First-principles data

BiSbTe3 (P2/m, monoclinic), self-localized hole / r2SCAN+rVV10 (remark: no self-trapped carrier was found) / energy gain upon self-trapping 0.00 eV
YRu2Zn2C (P4/mmm, tetragonal), neutral H interstitial defect (H_i), calculated in a cell of 24 atoms / DFT-HSE06 / N(E) within ~0.4 eV of E_F 0.310 states/eV per atom
TaRuP (F-43m) / PET-OMat-S (machine-learned potential) / lowest zone-center optical phonon frequency (negative if imaginary) 210.8 1/cm / average lattice thermal conductivity at 300 K 29.44 W/mK / average κ_L at 300 K (isotopically pure) 30.05 W/mK
Sc2Mn3Ni (P6_3/mmc, hexagonal) / DFT-r2SCAN / minimum Mn–Ni interatomic distance 2.55 Å / minimum Sc–Mn interatomic distance 2.98 Å